Computed values

Q: What does HSE12 give for Rb2PdHg2Cl8 (C2/m) (+2.25% shear strain between [010] and [001])?
A: The calculated lowest direct bandgap is 3.920 eV.